GaIrY (Pnma), (112)-oriented surface, slab: large by RPBE → E_ads(O) from RPBE -1.886 eV
SrNi3In2 (P6/mmm), (30-31) surface by RPBE → E_ads(O) from RPBE -0.47 eV
Pt15Zn13Al4 (P4mm), slab: large by RPBE (remark: −0.83 eV and +0.44 eV on other faces) → E_ads(O) from RPBE -1.01 eV